DFT results

r2SCAN with HSE06 band edges predicts that a cobalt substitutional on magnesium (Co_Mg) in high-pressure clinoenstatite (magnesium metasilicate) (lattice site 4e (0, 0.1, 0.25), growth environment where the defect forms most readily) has an E_f(q = +1, EF = E_VBM) of -1.71 eV, an E_f(q = 0, EF = E_VBM) of 0.34 eV and an E_f(q = -1, EF = E_VBM) of 5.92 eV.
r2SCAN+U predicts that nickel(II) pyrovanadate [P2₁/c, no. 14] (at 600 kelvin) has a frequency at 50% cumulative lattice thermal conductivity of 68 cm⁻¹ and a frequency at 90% cumulative lattice thermal conductivity of 123 cm⁻¹.
HSE06 hybrid DFT predicts that CaCdSnF6 [P312] has a calculated band-gap energy of 4.39 eV.
r2SCAN meta-GGA gives Pd₅PtAs [P4/mmm, no. 123] an interband imaginary permittivity ε″ at 3 eV of 14 and an interband imaginary permittivity ε″ at 5 eV of 5.1.
r2SCAN meta-GGA gives melt-quenched amorphous Ge₃₇Te₅₆Se₇ (remark: a learned potential made the glass) a total dielectric constant (electronic + ionic) of 26.881.
r2SCAN+rVV10 and r2SCAN gives Cd₂ZnTe₃ [Cc, no. 9] an electron Fröhlich coupling constant of 0.279, an Eb (electron polaron) of 6.1 meV, a polaron mass for electrons of 0.10 m_e, an αh of 0.638, a hole polaron binding energy of 14 meV and a mean longitudinal optical phonon energy of 22 meV.
r2SCAN+rVV10 gives Sc₄Zr₅S₉ [P6̄m2, no. 187] a density of 4.83 g/cm^3, a ΔE vs. competing phases of 18 meV atom⁻¹, a cohesive energy (E_coh) of 6.14 eV per atom and a density of states at the Fermi level of 0.23 per eV per atom.
HSE06 hybrid DFT gives NaFeInF₆ [P4₂nm, no. 102] a calculated lowest direct bandgap of 2.68 eV.
r2SCAN meta-GGA gives Nb₂Co [I4/mcm, no. 140] a bulk modulus of 210 GPa.
HSE06 hybrid DFT gives a missing boron atom (v_B) in calcium tetraborate [Pmn2₁, no. 31] (4b (0.25, 0.82, 0.02)) a double acceptor level (-/2-) above Ev of 2.86 eV, a double acceptor level (-/2-) below Ec of 5.73 eV, a triple acceptor level (2-/3-) above Ev of 2.98 eV and a triple acceptor level (2-/3-) below Ec of 5.61 eV.
r2SCAN meta-GGA gives Hf₆Nb₂C₇ [Fm3̄m, no. 225] a net magnetization of 0.00 μB per atom.
r2SCAN meta-GGA gives a (111)-oriented surface of Fe₂CoIr₃ [Cmmm, no. 65] a work function φ of 4.77 eV.
r2SCAN meta-GGA predicts that the (010) surface of BaCuO2 [Cmcm] (ending in O over Ba) has an azimuthally averaged tensile surface stress of 1.8 N/m.
r2SCAN meta-GGA predicts that LaCo₄Sn₁₂ [Im3̄, no. 204] has a Sn 5s orbital occupancy per atom of 1.5, an EF-referenced center of mass of the occupied Sn 5s partial DOS of -7.02 eV, a Sn 5p orbital occupancy per atom of 2.5 and an EF-referenced center of mass of the occupied Sn 5p partial DOS of -2.87 eV.
Experimentally, MgSe (Fm-3m) has a formation enthalpy of -272 kJ/mol (NaCl type (B1), 298 K). DFT-LDA gives NaCl-type magnesium selenide an E_f of -1.34 eV per atom.
r2SCAN shifted to the HSE06 gap gives KTlCdF₆ [P312, no. 149] a n⊥c (λ = 589 nm) of 1.50 and a c-axis refractive index at 589 nm of 1.47.
DFT (PBEsol) predicts that BaCaCdSb₂ [Cmc2₁, no. 36] has a lowest zone-centre optic mode frequency (negative when imaginary) of 50.15 cm⁻¹.
r2SCAN + SOC predicts that LaPaN2Te [I4mm] has a spin splitting of the valence band of 0.00 meV, a linear spin-splitting coefficient for holes of 0.13 eV Å, a conduction band spin-splitting energy of 160 meV and a linear spin-splitting coefficient of the conduction band of 0.53 eV Å.
r2SCAN meta-GGA predicts that CaLaMgNbO₆ [Cm, no. 8] has a refractive index for polarisation parallel to the b-axis of 2.074, a refractive index n for polarisation along θ = 70° from z, φ = 0° from x of 2.081 and a refractive index n for polarisation along θ = 20° from z, φ = 180° from x of 2.113.
r2SCAN+rVV10 gives Cs2Hf(BO3)2 [R-3m] an E_hull of 0.0 meV atom⁻¹, a cohesive energy (E_coh) of 6.31 eV per atom, a density of 5.57 g/cm^3 and a ΔEf with SOC of -2.862 eV per atom.
r2SCAN+U and HSE06 predicts that BaCo₃V₂O₈(OH)₂ [R3̄m, no. 166] has a vibrational frequency with the highest IR intensity of 3127 cm⁻¹, an intensity of the strongest IR band of 8159 km/mol, a total infrared absorption intensity of 19467 km/mol and a highest polar LO phonon frequency of 3209 cm⁻¹.
r2SCAN meta-GGA predicts that CsCuO₂ [Cmcm, no. 63] has an E_hull of 0.0 meV atom⁻¹, a cohesive energy (E_coh) of 3.71 eV per atom and a density of 4.33 g/cm^3.
r2SCAN meta-GGA predicts that the (101) surface of alpha-MgH2 [P42/mnm] (ending in H over Mg, from the bulk band edges) has an E_vac − E_CBM of 2.05 eV.
r2SCAN+rVV10 with HSE06 band edges gives a manganese substitutional on thorium (Mn_Th) in thorium nitride iodide [P4/nmm, no. 129] (under the most favorable growth conditions for the defect) (remark: further charges may be stable) an E_f(q = +1, EF = E_VBM) of 2.04 eV, an E_f(q = 0, EF = E_VBM) of 2.43 eV, an E_f(q = -1, EF = E_VBM) of 2.99 eV and an E_f(q = -2, EF = E_VBM) of 5.78 eV.
r2SCAN meta-GGA gives SrCuZn₂ [R3̄m, no. 166] a r2SCAN square-wire resistivity ρ (w = 8 nm, T = 300 K) of 19.0 μΩ-cm.
r2SCAN meta-GGA gives CaLaPdAu [Amm2, no. 38] an EFG Vzz (Ca) of -0.93 ×10²¹ V/m², an EFG asymmetry (Ca) of 0.06, an absolute value of the nuclear quadrupole coupling constant of calcium of 0.921 MHz, a maximum calcium nuclear quadrupole resonance (NQR) frequency of 0.197 MHz and an EFG asymmetry (La) of 0.06.
B3PW91 gives Ga₃AlPAs₃ [P3m1, no. 156] (ε_biax = +1% in the (101̄0) plane) a calculated minimum vertical band gap of 1.982 eV.
r2SCAN meta-GGA gives Zr₄RhGe [I422, no. 97] an interband imaginary permittivity ε″ at 0.5 eV of 109, an interband imaginary permittivity ε″ at 0.75 eV of 63, an interband imaginary permittivity ε″ at 1 eV of 48, an interband imaginary permittivity ε″ at 1.25 eV of 38, an interband imaginary permittivity ε″ at 1.5 eV of 36 and an interband imaginary permittivity ε″ at 2 eV of 20.
r2SCAN with HSE06 band edges predicts that a potassium substitutional on barium (K_Ba) in BaCu₂O₂ [I4₁/amd, no. 141] (under the most favorable growth conditions for the defect) has a formation energy (EF = Eg/2) of -0.51 eV.
r2SCAN meta-GGA gives Ni₅ZnSb [P4/mmm, no. 123] a ħω_p of 3.16 eV, a root-mean-square Fermi velocity of 2.66 ×10⁵ m/s, a ρ0 × λ of 18.1 ×10⁻¹⁶ Ω m², a lowest free-carrier plasma energy of 3.12 eV, a Drude plasma energy (maximum over directions) of 3.18 eV and a ρλ product along the best axis of 16.3 ×10⁻¹⁶ Ω m².
PBE0 predicts that the complex formed by a missing oxygen atom and a lithium substitutional on beryllium (v_O–Li_Be) in wurtzite beryllium monoxide [P6₃mc, no. 186] (remark: Li_Be–v_O(-3) is lower with its parts further apart) has an Eb ((Li_Be–v_O)³⁻ from Li_Be⁻ + v_O²⁻, positive if bound) of -1.01 eV.
r2SCAN + SOC gives holes in Zn8Se7S [F-43m] a peak thermoelectric power factor per relaxation time at 300 K of 7.6 ×10¹⁰ W/(m K² s), a peak thermoelectric power factor per relaxation time at 600 K of 25 ×10¹⁰ W/(m K² s) and a peak thermoelectric power factor per relaxation time at 900 K of 45 ×10¹⁰ W/(m K² s).